According to Boltzmann equation in r²SCAN, with Si's mass set to 74.9, zircon (ZrSiO4) (temperature: 300, grain: 20, mass of: Si, mass: 74.9) has a mean lattice thermal conductivity in grains of 20 nm at 300 K by the Boltzmann equation in r2SCAN, with one element's mass changed of 7.55 W/(m K).